First-principles data

CsCl-type CaTl (Pm-3m, no. 221) by DFT-r2SCAN => wavelength (dip in reflectance) 460 nm, reflectance (dip in reflectance) 43 %
Sc2SbS (Pnma, no. 62) by DFT-r2SCAN => wavelength (dip in reflectance) 630 nm, reflectance (dip in reflectance) 32 %
Y2PtAu (P21/m, no. 11) by DFT-r2SCAN => wavelength (dip in reflectance) 390 nm, reflectance (dip in reflectance) 37 %
AcPd2F8 (Immm, no. 71) by DFT-r2SCAN => wavelength (dip in reflectance) 510 nm, reflectance (dip in reflectance) 20 %
TiSe2 (P63mc) by r2SCAN+rVV10 => wavelength (dip in reflectance) 500 nm, reflectance (dip in reflectance) 24 %
La4S3 (R-3m, no. 166) by r2SCAN+rVV10 => wavelength (dip in reflectance) 490 nm, reflectance (dip in reflectance) 22 %
CuIn (Cmcm) by DFT-r2SCAN => wavelength (dip in reflectance) 620 nm, reflectance (dip in reflectance) 69 %
MoZn2Al (P4/mmm, no. 123) by DFT-r2SCAN => wavelength (dip in reflectance) 500 nm, reflectance (dip in reflectance) 38 %
Sc3InO (Pm-3m, no. 221) by DFT-r2SCAN => wavelength (dip in reflectance) 620 nm, reflectance (dip in reflectance) 46 %
YSn2Te4 (Cmcm) by r2SCAN+rVV10 => wavelength (dip in reflectance) 510 nm, reflectance (dip in reflectance) 45 %
CaCoRhSi2 (I-4m2, no. 119) by DFT-r2SCAN => wavelength (dip in reflectance) 440 nm, reflectance (dip in reflectance) 41 %
CeAm2O6 (P-3m1, no. 164) by DFT-r2SCAN => wavelength (dip in reflectance) 630 nm, reflectance (dip in reflectance) 9 %
SrCa2Mg2Ga2 (R-3m, no. 166) by DFT-r2SCAN => wavelength (dip in reflectance) 420 nm, reflectance (dip in reflectance) 48 %
ScFe2B2C (I4/mmm, no. 139) by DFT-r2SCAN => wavelength (dip in reflectance) 420 nm, reflectance (dip in reflectance) 46 %
Mg5PtAg4 (P4/mmm, no. 123) by DFT-r2SCAN => wavelength (dip in reflectance) 560 nm, reflectance (dip in reflectance) 70 %
CaCuGe2 (Cmcm, no. 63) by DFT-r2SCAN => wavelength (dip in reflectance) 560 nm, reflectance (dip in reflectance) 43 %
NbV2Si (Cmcm) by DFT-r2SCAN => wavelength (dip in reflectance) 460 nm, reflectance (dip in reflectance) 51 %
ordered Mg0.25Zn0.75Ni (P4/mmm, no. 123) by DFT-r2SCAN => wavelength (dip in reflectance) 400 nm, reflectance (dip in reflectance) 32 %
MgNbNi2 (Fm-3m, no. 225) by DFT-r2SCAN => wavelength (dip in reflectance) 510 nm, reflectance (dip in reflectance) 50 %
Sc4Rh5Zn (P4/mmm, no. 123) by DFT-r2SCAN => wavelength (dip in reflectance) 400 nm, reflectance (dip in reflectance) 34 %
AgZn3 (Imm2) by DFT-r2SCAN => wavelength (dip in reflectance) 700 nm, reflectance (dip in reflectance) 61 %
CaAgSb2 (P4/nmm, no. 129) by r2SCAN+rVV10 => wavelength (dip in reflectance) 470 nm, reflectance (dip in reflectance) 22 %
ScMg2Sn (P4/mmm, no. 123) by DFT-r2SCAN => wavelength (dip in reflectance) 630 nm, reflectance (dip in reflectance) 50 %
CsCl-type TiRh by DFT-r2SCAN => wavelength (dip in reflectance) 650 nm, reflectance (dip in reflectance) 37 %